{"compound": "iron monoxide", "space_group": "#14", "method": "r2SCAN+U", "unit cell volume [Å³]": 100.8, "number of formula units Z": 4}
{"compound": "LiNaSe4SiZn", "space_group": "#7", "method": "DFT (PBEsol)", "unit cell volume [Å³]": 392.1, "number of formula units Z": 2}
{"compound": "Cd3PbSe4", "space_group": "#160", "method": "PET-MAD-S 1.6 (machine-learned potential)", "unit cell volume (hexagonal axes) [Å³]": 748.3, "number of formula units Z": 3}
{"compound": "InMg2N", "space_group": "#194", "method": "DFT (r2SCAN)", "unit cell volume [Å³]": 135.4, "number of atoms in the cell": 8}